Simulation summary

formula  symmetry  method  result
ZrPd2P2  P-3m1  AM05  conventional cell volume 80.33 Å³; number of formula units Z 1
TaSe2  Fmm2  r2SCAN+D3(BJ)  conventional cell volume 268.3 Å³; number of formula units Z 4; volume per atom 22.36 Å³
Ag2AlGaS4  C2/m  DFT (PBEsol)  conventional cell volume 313.8 Å³; number of atoms in the cell 16; volume per atom 19.61 Å³
La5AlTe4  I4/m  r2SCAN+rVV10  conventional cell volume 675.8 Å³; number of atoms in the cell 20
Sr24TcSi7O8  Pm  r2SCAN+rVV10  conventional cell volume 1014 Å³; number of atoms in the cell 40
Cr2GeN  Cmcm  r2SCAN meta-GGA  conventional cell volume (Z = 4) 187.7 Å³; volume per atom 11.73 Å³
Zn2MnNbO6  P1  MACE-MPA-0 (machine-learned potential)  conventional cell volume 113.7 Å³; number of atoms in the cell 10; volume per atom 11.37 Å³
TlBiS2  R-3m  r2SCAN+rVV10  conventional cell volume (hexagonal axes) 321.0 Å³; number of formula units Z 3
SrCdAl2Sb  P3m1  DFT (PBEsol)  conventional cell volume 134.6 Å³; number of formula units Z 1
HfFePtAl  F-43m  r2SCAN meta-GGA  conventional cell volume 242.7 Å³; number of atoms in the cell 16
Ca4NiS6  R-3c  SCAN+rVV10  conventional cell volume (hexagonal axes, 66 atoms) 1369 Å³
SnGeBi4Te8  Cm  PET-OMat-S+D3(BJ) (machine-learned potential)  conventional cell volume 910.0 Å³; number of atoms in the cell 28
Mo2Pd3Pt  Pmm2  r2SCAN meta-GGA  conventional cell volume 89.28 Å³; number of formula units Z 1
Al3B3Sb4As2  P3m1  HISS  conventional cell volume (Z = 1) 256.3 Å³
GaAsO4  P2_1/c  r2SCAN+rVV10  conventional cell volume (12 atoms) 113.0 Å³
Mn3SbAs  P3m1  HSE06+D3  conventional cell volume (Z = 1) 101.2 Å³
lonsdaleite Si  -  DFT (PBEsol)  conventional cell volume 80.20 Å³; number of atoms in the cell 4
NaSnBr3  Cmc2_1  r2SCAN+rVV10  conventional cell volume (Z = 4) 631.6 Å³
Ni6SiAs  P4/mmm  PET-OMat-S (machine-learned potential)  conventional cell volume (Z = 1) 88.67 Å³; volume per atom 11.08 Å³
NaTlSe2  P-6m2  DFT (PBEsol)  conventional cell volume 111.8 Å³; number of formula units Z 1
CdFeTe2  P-4m2  DFT (PBE)  conventional cell volume (Z = 1) 125.9 Å³; volume per atom 31.46 Å³
CaMgTl2Br5Cl  P1  r2SCAN meta-GGA  conventional cell volume 308.5 Å³; number of formula units Z 1
zinc-blende InP  F-43m  DFT-LDA  conventional cell volume 199.3 Å³; number of formula units Z 4
SrSn2As2  R-3m  r2SCAN meta-GGA  conventional cell volume (hexagonal axes, 15 atoms) 420.6 Å³